According to r²SCAN, CaHgO2 in R-3m, No. 166 has a cell volume V (hexagonal axes, 12 atoms) of 206.9 Å³.
At the LDA level, Ti2ZrNbO8 in C222, No. 21 (remark: doubtful) shows a unit-cell volume of 293.5 Å³ and a number of atoms in the cell of 24.